First-principles data

Cs2MnF6 in P-3m1
functional: mBEEF
cell volume: 169.3 Å³
number of atoms in the cell: 9
volume per atom: 18.81 Å³

BaMn2Am2O7 in I4/mmm
functional: r2SCAN+U
unit-cell volume (24 atoms): 310.1 Å³
volume per atom: 12.92 Å³

Sc4MgHfOs4 in P4/m
functional: r²SCAN
unit cell volume: 174.7 Å³
number of formula units Z: 1

MgSn<sub>4</sub>Te<sub>5</sub> in I4/m, tetragonal
functional: r²SCAN
unit cell volume: 626.2 Å³
number of atoms in the cell: 20
volume per atom: 31.31 Å³

LiFeSnO4 in I-4m2
functional: rigid-ion Morse (force field)
unit cell volume: 148.3 Å³
number of atoms in the cell: 14
volume per atom: 10.59 Å³

Zr<sub>3</sub>IrNi<sub>2</sub>Zn<sub>3</sub> in P-62m, hexagonal
functional: LDA
volume of the conventional unit cell (Z = 1): 136.6 Å³

C<sub>10</sub>H<sub>16</sub>Cl<sub>2</sub>N<sub>4</sub> in C2/c, monoclinic
functional: r2SCAN+rVV10
unit-cell volume: 1215 Å³
number of atoms in the cell: 128

AuCu3-type ScIn3 in Pm-3m
functional: GGA-PBEsol
cell volume V: 88.48 Å³
number of formula units Z: 1

KNaSnSi3As6 in P-1
functional: r²SCAN
unit cell volume: 1238 Å³
number of formula units Z: 4
volume per atom: 25.79 Å³

La<sub>4</sub>Co<sub>3</sub>PdGe<sub>4</sub>N<sub>4</sub> in I-42m, tetragonal
functional: GGA-PBEsol
unit-cell volume: 508.6 Å³
number of atoms in the cell: 32
volume per atom: 15.89 Å³

Ga2GeSe in I-42d
functional: HSE
conventional cell volume: 384.3 Å³
number of atoms in the cell: 16
volume per atom: 24.02 Å³

Hf<sub>6</sub>Zn<sub>4</sub>CdSi in Cmmm, orthorhombic
functional: GGA-PBEsol
volume of the conventional unit cell: 423.8 Å³
number of atoms in the cell: 24
volume per atom: 17.66 Å³

Sc<sub>3</sub>AlO<sub>6</sub> in Cm, monoclinic
functional: SevenNet-0 (machine-learned potential)
unit-cell volume: 230.2 Å³
number of atoms in the cell: 20

TlSbO2 in P4mm
functional: PBE+D3(BJ)
unit cell volume: 74.59 Å³
number of formula units Z: 1

PbSi<sub>3</sub> in P-6m2, hexagonal
functional: PET-MAD-S 1.6 (machine-learned potential)
volume of the unit cell (Z = 2): 198.8 Å³

Hf<sub>3</sub>CBi in Cmcm, orthorhombic
functional: r2SCAN+rVV10
conventional cell volume (Z = 4): 371.4 Å³

aluminum nitride (AlN) in Fm-3m, cubic
functional: optB86b-vdW
unit cell volume: 66.75 Å³
number of formula units Z: 4

Fe<sub>4</sub>Ir in I4/m, tetragonal
functional: GGA-PBEsol
unit cell volume: 117.8 Å³
number of atoms in the cell: 10

WMoSe<sub>4</sub> in P-6m2, hexagonal
functional: LDA
volume of the unit cell: 116.3 Å³
number of formula units Z: 1

TaRhPb in F-43m, cubic
functional: GGA-PBEsol
unit cell volume: 238.7 Å³
number of atoms in the cell: 12

Au<sub>2</sub>PbP<sub>2</sub> in Cmcm, orthorhombic
functional: r²SCAN
volume of the conventional unit cell: 423.2 Å³
number of formula units Z: 4
volume per atom: 21.16 Å³

Ca16Si7PoO32 in Pm
functional: PBE0
volume of the conventional unit cell: 785.7 Å³
number of formula units Z: 1
volume per atom: 14.03 Å³

SnWO<sub>5</sub> in I4mm, tetragonal
functional: GGA-PBEsol
volume of the unit cell: 261.7 Å³
number of formula units Z: 2

SrMn6PdO12 in Immm
functional: r²SCAN
unit cell volume: 428.8 Å³
number of formula units Z: 2